Computed values

formula, symmetry, case, functional, Drude plasma frequency [eV]
Ruddlesden-Popper Sr3Fe2O7, -, -, "r2SCAN, from the optical spectrum", 2.55
InSb2Te4, "R-3m, #166", "wavelength: 633, thickness: 10", "r2SCAN+rVV10, from the optical spectrum", 2.90